DFT results

DFT (r2SCAN) run on Ti4Rh4Sb3As (P-43m) finished: conventional cell volume = 221.3 Å³, number of formula units Z = 1
MACE-MPA-0 (machine-learned potential) run on MnRhCd2 (Fm-3m) finished: conventional cell volume = 276.4 Å³, number of atoms in the cell = 16